## zinc-blende Si0.5Ge0.5, (110) slab, 5.9 Å film, hydrogen-capped
PBEsol results
E_vac − E_VBM: 4.67 eV